Calculated properties

Crystal & Symmetry & Functional & Net moment [μB/formula unit] \\
\hline
GeO4Sn & P-421m & r2SCAN meta-GGA & 0.00 \\